{"formula": "W2Ga5", "sg": "P4/mbm", "xc": "r2SCAN", "bulk modulus B [GPa]": 157}
{"formula": "MgTiPt", "sg": "P-3m1", "xc": "r2SCAN", "bulk modulus B [GPa]": 120}